Simulation summary

formula	theory	remark	energy above the convex hull [meV per atom]	D_calc [g cm⁻³]
layered perovskite Pr2Ti2O7	r2SCAN	4f levels left out	0.0	5.87